First-principles data

We ran r2SCAN+rVV10 on Pb₄TeF₆ [R3̄m] and found that its unit-cell volume (hexagonal axes) is 661.6 Å³, its number of formula units Z is 3 and its volume per atom is 20.05 Å³.